rhombohedral Y6WO12 in R-3 (uniaxial [0001] strain of -1%) was studied in r²SCAN (remark: doubtful), where its effective mass of electrons equals 6.24 m_e.